First-principles data

Task: estimate the DFT-r2SCAN result for YCo2Zn4 in I4/mmm.
Answer: volume of the conventional unit cell (14 atoms) 205.4 Å³ and volume per atom 14.67 Å³

Q: What does SevenNet-0 (machine-learned potential) give for ZnHfO2F2 in Cm?
A: The volume of the unit cell is 139.8 Å³ and the number of atoms in the cell is 12.

Q: What does r2SCAN+rVV10 give for Cs2AuNbS4 in Fddd?
A: The conventional cell volume (64 atoms) is 1967 Å³ and the volume per atom is 30.73 Å³.

Q: What does DFT-r2SCAN give for Dy2NiCu2Si5 in P4mm?
A: The unit cell volume (Z = 1) is 155.9 Å³.

Q: What does DFT-r2SCAN give for TmPaO4 in P4/mmm?
A: The volume of the unit cell (Z = 1) is 75.24 Å³.

Task: estimate the PET-OMAD-S (machine-learned potential) result for YSc2InN4 in I-4m2.
Answer: volume of the unit cell (16 atoms) 197.4 Å³

Task: estimate the HSE03 result for CuInSn in R-3m.
Answer: volume of the conventional unit cell (hexagonal axes) 393.4 Å³, number of formula units Z 6 and volume per atom 21.86 Å³

Q: What does r2SCAN+rVV10 give for ZnGeSbAs in Cc?
A: The unit cell volume is 400.3 Å³ and the number of atoms in the cell is 16.

Q: What does SevenNet-0 (machine-learned potential) give for Hf2SnTiO8 in Cmm2?
A: The unit cell volume is 292.4 Å³ and the number of formula units Z is 2.

Q: What does r2SCAN+rVV10 give for NaBP2O7 in Pcca?
A: The conventional cell volume is 604.1 Å³ and the number of formula units Z is 4.

Task: estimate the r2SCAN+U result for Na2BaWF8 in P-1.
Answer: unit cell volume 190.8 Å³, number of atoms in the cell 12 and volume per atom 15.90 Å³

Task: estimate the DFT-r2SCAN result for BaLa2Cl8 in C2/m.
Answer: unit cell volume (22 atoms) 600.4 Å³

Q: What does DFT-r2SCAN give for InTi4N5 in C2/m?
A: The unit cell volume is 1352 Å³ and the number of formula units Z is 12.

Q: What does DFT-r2SCAN give for NbCu4 in R-3m?
A: The volume of the unit cell (hexagonal axes) is 195.8 Å³ and the number of atoms in the cell is 15.

Task: estimate the r2SCAN+rVV10 result for C9H10Cl2N2 in P-1.
Answer: unit cell volume 461.8 Å³ and number of formula units Z 2

Q: What does DFT-PBE give for Dy6Fe6As12P5 in I-43m?
A: The cell volume (Z = 2) is 1106 Å³ and the volume per atom is 19.07 Å³.

Task: estimate the DFT-r2SCAN result for Mg2Ga5 in I4/mmm.
Answer: conventional cell volume 518.8 Å³ and number of formula units Z 4

Task: estimate the PET-MAD-S 1.6 (machine-learned potential) result for GaAlBAs3 in C222_1.
Answer: cell volume (24 atoms) 463.9 Å³

Q: What does PET-MAD-S 1.6+D3(BJ) (machine-learned potential) give for WMo3S3Se5 in P3m1?
A: The unit cell volume (12 atoms) is 234.3 Å³.

Q: What does MACE-MPA-0 (machine-learned potential) give for VCr6 in C2/m?
A: The cell volume (Z = 2) is 167.9 Å³.

Task: estimate the r2SCAN+rVV10 result for Mo4VSTe9 in Cm.
Answer: volume of the conventional unit cell (30 atoms) 764.0 Å³

Q: What does r2SCAN+rVV10 give for C2H8B6O9 in P3_121?
A: The volume of the unit cell (Z = 3) is 882.8 Å³.

Q: What does HSE06+D3(BJ) give for AgRhF4 in Cmmm?
A: The cell volume V (12 atoms) is 177.6 Å³ and the volume per atom is 14.80 Å³.

Task: estimate the DFT-r2SCAN result for In3Al3As3N2Sb in Cm.
Answer: cell volume V 511.1 Å³, number of formula units Z 2 and volume per atom 21.29 Å³

Task: estimate the DFT-PBEsol result for Mg2Zn in Fm-3m.
Answer: conventional cell volume 261.1 Å³ and number of formula units Z 4

Task: estimate the PBE+D3(BJ) result for AuInF4 in Cmmm.
Answer: conventional cell volume (12 atoms) 208.8 Å³ and volume per atom 17.40 Å³

Q: What does HSE06+D3 give for ZnAl2Te4 in I-4?
A: The cell volume is 406.0 Å³ and the number of formula units Z is 2.

Task: estimate the DFT-r2SCAN result for AlPO4 in Cmmm.
Answer: unit cell volume 96.05 Å³, number of atoms in the cell 12 and volume per atom 8.004 Å³

Q: What does DFT-r2SCAN give for marcasite-type RuN2?
A: The unit-cell volume is 53.88 Å³, the number of atoms in the cell is 6 and the volume per atom is 8.980 Å³.

Q: What does DFT-PBEsol give for RuAgZnSn in F-43m?
A: The cell volume (Z = 4) is 255.4 Å³.

Q: What does DFT-HSE06 give for TlScSe2 in R-3m?
A: The unit cell volume (hexagonal axes) is 314.5 Å³ and the number of formula units Z is 3.

Q: What does r2SCAN+U give for Bi6Zn3Fe4O24 in P-1?
A: The cell volume V (Z = 1) is 503.9 Å³.